{"formula": "UPaRb₂Se₆", "sg": "Fm3̄m, #225", "xc": "r²SCAN+rVV10 shifted to the HSE06 gap", "static refractive index n(0)": 3.03, "ε∞": 9.17, "refractive index n (λ = 589 nm)": 2.61, "threshold energy for direct absorption of 1 per micrometer [eV]": 1.09, "computed excess of the optical onset over the energy gap [eV]": 0.04, "threshold energy for direct absorption of 10 per micrometer [eV]": 1.21}
{"formula": "C4H5ClN2O4", "sg": "P21/c", "xc": "r²SCAN+rVV10 shifted to the HSE06 gap", "static refractive index n(0)": 1.69, "ε∞": 2.86, "refractive index n (λ = 589 nm)": 1.72, "birefringence Δn at long wavelengths": 0.232, "589 nm birefringence": 0.251, "Abbe number": 38}
{"formula": "RuFeBa₄O₈", "sg": "Cmmm, #65", "xc": "r²SCAN+U shifted to the HSE06 gap", "static refractive index n(0)": 2.28, "ε∞": 5.19, "refractive index n (λ = 589 nm)": 2.49, "birefringence Δn at long wavelengths": 0.033, "589 nm birefringence": 0.102, "threshold energy for direct absorption of 1 per micrometer [eV]": 2.22}
{"formula": "CaI2", "sg": "P-3m1", "xc": "r²SCAN+rVV10 shifted to the HSE06 gap", "static refractive index n(0)": 1.94, "ε∞": 3.77, "refractive index n (λ = 589 nm)": 2.00, "birefringence Δn at long wavelengths": 0.019, "589 nm birefringence": 0.022, "Abbe number": 24, "experimental value": "refractive index 1.8 (at 410 nm)"}
{"formula": "manganese gallate (MnGa₂O₄)", "sg": "C2/m, #12", "xc": "r²SCAN+U shifted to the HSE06 gap", "static refractive index n(0)": 1.92, "ε∞": 3.68, "refractive index n (λ = 589 nm)": 1.95, "birefringence Δn at long wavelengths": 0.023, "589 nm birefringence": 0.023, "Abbe number": 37}
{"formula": "Sn₂Zn₃O₇", "sg": "Cmc2₁, #36", "xc": "r²SCAN shifted to the HSE06 gap", "static refractive index n(0)": 2.00, "ε∞": 3.99, "refractive index n (λ = 589 nm)": 2.05, "birefringence Δn at long wavelengths": 0.014, "589 nm birefringence": 0.016, "Abbe number": 24}
{"formula": "C₁₄H₁₇NO₂S₃", "sg": "P1̄, #2", "xc": "r²SCAN+rVV10 shifted to the HSE06 gap", "static refractive index n(0)": 1.79, "ε∞": 3.21, "refractive index n (λ = 589 nm)": 1.84, "birefringence Δn at long wavelengths": 0.226, "589 nm birefringence": 0.261, "Abbe number": 23}
{"formula": "WP₄O₁₃", "sg": "P1̄, #2", "xc": "r²SCAN+rVV10 shifted to the HSE06 gap", "static refractive index n(0)": 1.87, "ε∞": 3.48, "refractive index n (λ = 589 nm)": 1.94, "birefringence Δn at long wavelengths": 0.132, "589 nm birefringence": 0.168, "Abbe number": 15}
{"formula": "C₆H₁₀Ba₂O₁₂S₂", "sg": "P2₁/m, #11", "xc": "r²SCAN+rVV10 shifted to the HSE06 gap", "static refractive index n(0)": 1.70, "ε∞": 2.89, "refractive index n (λ = 589 nm)": 1.73, "birefringence Δn at long wavelengths": 0.219, "589 nm birefringence": 0.258, "Abbe number": 29}
{"formula": "AgKSeF₆", "sg": "P312, #149", "xc": "r²SCAN shifted to the HSE06 gap", "static refractive index n(0)": 1.59, "ε∞": 2.52, "refractive index n (λ = 589 nm)": 1.61, "birefringence Δn at long wavelengths": 0.046, "589 nm birefringence": 0.051, "Abbe number": 34}
{"formula": "C₃H₅LiO₄", "sg": "P2₁/c, #14", "xc": "r²SCAN+rVV10 shifted to the HSE06 gap", "static refractive index n(0)": 1.52, "ε∞": 2.32, "refractive index n (λ = 589 nm)": 1.54, "birefringence Δn at long wavelengths": 0.073, "589 nm birefringence": 0.075, "Abbe number": 67}
{"formula": "lanthanum vanadite (LaVO₃)", "sg": "Imma, #74", "xc": "r²SCAN+U shifted to the HSE06 gap", "static refractive index n(0)": 2.30, "ε∞": 5.29, "refractive index n (λ = 589 nm)": 2.47, "birefringence Δn at long wavelengths": 0.251, "589 nm birefringence": 0.432, "threshold energy for direct absorption of 1 per micrometer [eV]": 2.73}
{"formula": "C₁₀H₇BF₂N₂O₂", "sg": "P1̄, #2", "xc": "r²SCAN+rVV10 shifted to the HSE06 gap", "static refractive index n(0)": 1.84, "ε∞": 3.39, "refractive index n (λ = 589 nm)": 1.96, "birefringence Δn at long wavelengths": 0.696, "589 nm birefringence": 0.918, "threshold energy for direct absorption of 1 per micrometer [eV]": 3.22}
{"formula": "AuO", "sg": "P2₁/c, #14", "xc": "r²SCAN shifted to the HSE06 gap", "static refractive index n(0)": 3.10, "ε∞": 9.60, "refractive index n (λ = 589 nm)": 3.68, "birefringence Δn at long wavelengths": 0.689, "589 nm birefringence": 0.518, "threshold energy for direct absorption of 1 per micrometer [eV]": 1.34}
{"formula": "C₁₁H₁₅BO₃", "sg": "P1̄, #2", "xc": "r²SCAN+rVV10 shifted to the HSE06 gap", "static refractive index n(0)": 1.70, "ε∞": 2.90, "refractive index n (λ = 589 nm)": 1.75, "birefringence Δn at long wavelengths": 0.358, "589 nm birefringence": 0.417, "Abbe number": 21}
{"formula": "MgSrTl₂F₆", "sg": "C2/m, #12", "xc": "r²SCAN shifted to the HSE06 gap", "static refractive index n(0)": 1.71, "ε∞": 2.93, "refractive index n (λ = 589 nm)": 1.74, "birefringence Δn at long wavelengths": 0.006, "589 nm birefringence": 0.007, "Abbe number": 35}
{"formula": "AuKSe", "sg": "Cmcm, #63", "xc": "r²SCAN+rVV10 shifted to the HSE06 gap", "static refractive index n(0)": 2.28, "ε∞": 5.21, "refractive index n (λ = 589 nm)": 2.43, "birefringence Δn at long wavelengths": 0.409, "589 nm birefringence": 0.488, "Abbe number": 11}
{"formula": "AuGd₄LiO₈", "sg": "Cmmm, #65", "xc": "r²SCAN shifted to the HSE06 gap", "static refractive index n(0)": 2.10, "ε∞": 4.40, "refractive index n (λ = 589 nm)": 2.14, "birefringence Δn at long wavelengths": 0.165, "589 nm birefringence": 0.184, "Abbe number": 34}
{"formula": "phosphorus pentoxide (P₂O₅)", "sg": "P4₁2₁2, #92", "xc": "r²SCAN shifted to the HSE06 gap", "static refractive index n(0)": 1.67, "ε∞": 2.80, "refractive index n (λ = 589 nm)": 1.69, "birefringence Δn at long wavelengths": 0.003, "589 nm birefringence": 0.002, "Abbe number": 92, "experimental value": "P2O5 (tetragonal): size of the birefringence 0.025; P2O5 (phase not stated): refractive index 1.469 (298 K)"}
{"formula": "chloroaniline (C₆H₆ClN)", "sg": "Pnma, #62", "xc": "r²SCAN+rVV10 shifted to the HSE06 gap", "static refractive index n(0)": 1.84, "ε∞": 3.39, "refractive index n (λ = 589 nm)": 1.90, "birefringence Δn at long wavelengths": 0.089, "589 nm birefringence": 0.099, "Abbe number": 19}
{"formula": "YTm₂Tl₃S₆", "sg": "C2/m, #12", "xc": "r²SCAN+rVV10 shifted to the HSE06 gap", "static refractive index n(0)": 2.59, "ε∞": 6.69, "refractive index n (λ = 589 nm)": 2.77, "birefringence Δn at long wavelengths": 0.094, "589 nm birefringence": 0.118, "threshold energy for direct absorption of 1 per micrometer [eV]": 3.31}
{"formula": "Rb2CaMgBr6", "sg": "Fm-3m", "xc": "r²SCAN+rVV10 shifted to the HSE06 gap", "static refractive index n(0)": 1.75, "ε∞": 3.05, "refractive index n (λ = 589 nm)": 1.78, "Abbe number": 35, "threshold energy for direct absorption of 1 per micrometer [eV]": 5.69, "computed excess of the optical onset over the energy gap [eV]": 0.41}
{"formula": "NiFeTa4O12", "sg": "Cmmm", "xc": "r²SCAN+U shifted to the HSE06 gap", "static refractive index n(0)": 2.24, "ε∞": 5.03, "refractive index n (λ = 589 nm)": 2.33, "birefringence Δn at long wavelengths": 0.097, "589 nm birefringence": 0.113, "threshold energy for direct absorption of 1 per micrometer [eV]": 2.93}
{"formula": "Li2CuHgF8", "sg": "C2/m", "xc": "r²SCAN shifted to the HSE06 gap", "static refractive index n(0)": 1.98, "ε∞": 3.91, "refractive index n (λ = 589 nm)": 2.96, "birefringence Δn at long wavelengths": 0.917, "589 nm birefringence": 2.830, "threshold energy for direct absorption of 1 per micrometer [eV]": 2.16}
{"formula": "SrNaP", "sg": "P6̄2m, #189", "xc": "r²SCAN+rVV10 shifted to the HSE06 gap", "static refractive index n(0)": 2.61, "ε∞": 6.79, "refractive index n (λ = 589 nm)": 3.07, "birefringence Δn at long wavelengths": 0.023, "589 nm birefringence": 0.198, "threshold energy for direct absorption of 1 per micrometer [eV]": 2.08}
{"formula": "Fe₂NaRb₃Cl₈", "sg": "C2/m, #12", "xc": "r²SCAN+U+rVV10 shifted to the HSE06 gap", "static refractive index n(0)": 1.63, "ε∞": 2.66, "refractive index n (λ = 589 nm)": 1.65, "birefringence Δn at long wavelengths": 0.034, "589 nm birefringence": 0.038, "Abbe number": 40}
{"formula": "YHS", "sg": "P6̄m2, #187", "xc": "r²SCAN shifted to the HSE06 gap", "static refractive index n(0)": 2.58, "ε∞": 6.68, "refractive index n (λ = 589 nm)": 2.73, "birefringence Δn at long wavelengths": 0.025, "589 nm birefringence": 0.049, "threshold energy for direct absorption of 1 per micrometer [eV]": 3.07}
{"formula": "BYNO (Ba₂YNbO₆)", "sg": "Pn3̄, #201", "xc": "r²SCAN shifted to the HSE06 gap", "static refractive index n(0)": 2.05, "ε∞": 4.21, "refractive index n (λ = 589 nm)": 2.10, "Abbe number": 31, "threshold energy for direct absorption of 1 per micrometer [eV]": 4.77, "computed excess of the optical onset over the energy gap [eV]": 0.26}
{"formula": "C₁₅H₁₇AgN₂O₂S", "sg": "P1̄, #2", "xc": "r²SCAN+rVV10 shifted to the HSE06 gap", "static refractive index n(0)": 1.77, "ε∞": 3.14, "refractive index n (λ = 589 nm)": 1.81, "birefringence Δn at long wavelengths": 0.215, "589 nm birefringence": 0.241, "Abbe number": 25}
{"formula": "Zr₃Am₄O₁₂", "sg": "P1̄, #2", "xc": "r²SCAN shifted to the HSE06 gap", "static refractive index n(0)": 2.10, "ε∞": 4.40, "refractive index n (λ = 589 nm)": 2.17, "birefringence Δn at long wavelengths": 0.103, "589 nm birefringence": 0.155, "Abbe number": 15}
{"formula": "La₂S₆O₂₁", "sg": "P1̄, #2", "xc": "r²SCAN shifted to the HSE06 gap", "static refractive index n(0)": 1.59, "ε∞": 2.53, "refractive index n (λ = 589 nm)": 1.60, "birefringence Δn at long wavelengths": 0.014, "589 nm birefringence": 0.014, "Abbe number": 81}
{"formula": "BiLiFr₂I₆", "sg": "Fm3̄m, #225", "xc": "r²SCAN shifted to the HSE06 gap + SOC", "static refractive index n(0)": 2.27, "ε∞": 5.15, "refractive index n (λ = 589 nm)": 2.68, "threshold energy for direct absorption of 1 per micrometer [eV]": 2.12, "computed excess of the optical onset over the energy gap [eV]": 0.12, "threshold energy for direct absorption of 10 per micrometer [eV]": 2.47}